orthorhombic AsGa5NP3 in Imm2 was studied in r2SCAN+D3(BJ), where its unit cell volume (Z = 2) equals 367.8 Å³.
Within r2SCAN+rVV10, CuGaGeP3 in Pmna is found to have a cell volume V of 458.9 Å³ and a number of atoms in the cell of 24.